DFT results

- MgIr3B4 in P63/m: r2SCAN+rVV10 magnetic moment per formula unit 0.00 μB
- AgCsHg3O4 in P-42m: r²SCAN total magnetic moment per formula unit 0.00 μB